First-principles data

In4Al2P3Sb2As [R3]; PBEsol; unit cell volume (hexagonal axes, 36 atoms) 963.2 Å³; volume per atom 26.75 Å³